compound; symmetry; functional; lowest optical vibration at Γ [cm⁻¹]; highest vibration at Γ, with the longitudinal shift [cm⁻¹]
HgAl2Te4; I-4; r2SCAN+rVV10; 42; 337